{"formula": "chalcopyrite ZnSiSb2", "xc": "r2SCAN", "total spin moment per formula unit [μB]": 0.00}
{"formula": "SnNa2SCl2", "sg": "Imm2", "xc": "r2SCAN+rVV10", "total spin moment per formula unit [μB]": 0.00}
{"formula": "MnThC2", "sg": "Amm2", "xc": "r2SCAN", "total spin moment per formula unit [μB]": 0.00}
{"formula": "Zr3O", "sg": "R-3c", "xc": "r2SCAN", "total spin moment per formula unit [μB]": 0.00}
{"formula": "Ba8Sb", "sg": "I4/mmm", "xc": "r2SCAN", "total spin moment per formula unit [μB]": 0.00}
{"formula": "Cu3La2Ba10O6N6", "sg": "Immm", "xc": "PBEsol", "total spin moment per formula unit [μB]": 0.00}
{"formula": "Pt2Co3Gd", "sg": "P6/mmm", "xc": "r2SCAN", "remark": "another spin order may be lower", "total spin moment per formula unit [μB]": 12.97}
{"formula": "VNpTlCl6", "sg": "P-31c", "xc": "r2SCAN+U", "total spin moment per formula unit [μB]": 0.00}
{"formula": "Y18O18C6N12Te2Se", "sg": "P-31m", "xc": "r2SCAN", "total spin moment per formula unit [μB]": 0.00}
{"formula": "Mo2TiC", "sg": "I4/mmm", "xc": "PBE", "total spin moment per formula unit [μB]": 0.00}
{"formula": "CaNaP", "sg": "P-62m", "xc": "LAK", "total spin moment per formula unit [μB]": 0.00}
{"formula": "Ti5CN4", "sg": "I4/m", "xc": "r2SCAN", "total spin moment per formula unit [μB]": 0.00}
{"formula": "D022 NbPd3", "sg": "I4/mmm", "xc": "r2SCAN", "total spin moment per formula unit [μB]": 0.00}
{"formula": "Al5FeRu4", "sg": "P4/mmm", "xc": "HSE06", "remark": "other calculations of this phase find no net moment", "total spin moment per formula unit [μB]": 2.8}
{"formula": "AlGaTe2", "sg": "P-6m2", "xc": "r2SCAN", "total spin moment per formula unit [μB]": 0.00}
{"formula": "cubic perovskite SrCsF3", "xc": "PBE", "total spin moment per formula unit [μB]": 0.00}
{"formula": "MgNi2O4", "sg": "Cm", "xc": "r2SCAN+U", "total spin moment per formula unit [μB]": 0.67}
{"formula": "SiS4", "sg": "I-42d", "xc": "r2SCAN+rVV10", "total spin moment per formula unit [μB]": 0.00}
{"formula": "Zr2MgN3", "sg": "C2/c", "xc": "r2SCAN", "total spin moment per formula unit [μB]": 0.00}
{"formula": "HfLaSbO6", "sg": "P-31c", "xc": "PBE", "total spin moment per formula unit [μB]": 0.00}
{"formula": "Cu5Ag2Mn3", "sg": "P4/mmm", "xc": "PBEsol", "remark": "another spin order may be lower", "total spin moment per formula unit [μB]": 10.89}
{"formula": "Mn4Ca3NaTe8", "sg": "P-3m1", "xc": "r2SCAN", "remark": "the magnetic order is undecided", "total spin moment per formula unit [μB]": 0.00}
{"formula": "GdGa2", "sg": "I41/amd", "xc": "r2SCAN", "total spin moment per formula unit [μB]": 0.00}
{"formula": "HfVF6", "sg": "Fm-3m", "xc": "r2SCAN+U", "total spin moment per formula unit [μB]": 0.00}
{"formula": "Pb4AsP3", "sg": "R-3", "xc": "r2SCAN+rVV10", "total spin moment per formula unit [μB]": 0.00}
{"formula": "AlMgRbF6", "sg": "P4mm", "xc": "HSE06", "total spin moment per formula unit [μB]": 0.00}
{"formula": "BiLaO3", "sg": "P3m1", "xc": "r2SCAN", "total spin moment per formula unit [μB]": 0.00}
{"formula": "YSeF", "sg": "Cmcm", "xc": "r2SCAN+D4", "total spin moment per formula unit [μB]": 0.00}
{"formula": "Zn4CuCa", "sg": "P-6m2", "xc": "r2SCAN", "total spin moment per formula unit [μB]": 0.00}
{"formula": "TiAlS3", "sg": "C2/m", "xc": "r2SCAN+rVV10", "total spin moment per formula unit [μB]": 0.00}
{"formula": "Ga2Cd2Ti7B8", "sg": "Pmn21", "xc": "r2SCAN", "total spin moment per formula unit [μB]": 0.00}
{"formula": "Ag2LiHS2", "sg": "R3m", "xc": "PBE", "total spin moment per formula unit [μB]": 0.00}